r2SCAN gives Ag<sub>3</sub>ScF<sub>6</sub> (space group P6<sub>3</sub>22, no. 182) a number of electrons in occupied 4d states per Ag atom of 9.9, an occupied Ag 4d band center relative to the valence band maximum of -0.70 eV, a number of electrons in occupied 3d states per Sc atom of 1.0, an occupied Sc 3d band center relative to the valence band maximum of -4.21 eV, a number of electrons in occupied 2p states per F atom of 5.7 and an occupied F 2p band center relative to the valence band maximum of -3.61 eV. r2SCAN predicts that Ba<sub>2</sub>Pt<sub>6</sub>GaSi (space group R-3m, no. 166) has a reflectivity (450 nm) of 52 %, a reflectivity (550 nm) of 49 %, a reflectivity (633 nm) of 51 % and a reflectivity (650 nm) of 51 %. r2SCAN+rVV10 predicts that FrRb2TaTe4 (space group I-42m) has a shortest Ta–Te bond length of 2.62 Å, a shortest Rb–Te bond length of 3.57 Å and a shortest Fr–Te bond length of 3.79 Å. r2SCAN predicts that BaInAlSi (space group Ibca) has a volume of 26.6 Å³/atom. r2SCAN+DMFT at 600 K gives ZrMoN2 (space group Pnma) a DMFT magnetic-ion character of the band-edge states (lesser of the two edge values, 0 if there is no gap or a broad band defines it) of 0.00 %. r2SCAN gives Ni<sub>21</sub>Sb<sub>2</sub>P<sub>6</sub> (space group Fm-3m, no. 225) a number of electrons in occupied 3p states per P atom of 3.8 and a mean energy of the filled phosphorus 3p states measured from the Fermi level of -6.23 eV. r2SCAN predicts that a (100) slab of Zr<sub>2</sub>CoCuGe<sub>2</sub> (space group I-42d, no. 122) (ISPIN = 1) has a specific surface energy of 2.05 J/m². r2SCAN predicts that silver hexafluoroarsenate(V) (AgAsF<sub>6</sub>) (space group P-31c, no. 163) has a bandgap pressure coefficient α<sub>P</sub> of -33.0 meV/GPa, a computed band-gap deformation potential dE_g/d ln V of 0.54 eV, a computed derivative of the smallest direct gap with respect to ln V of 0.54 eV and a B of 16.3 GPa.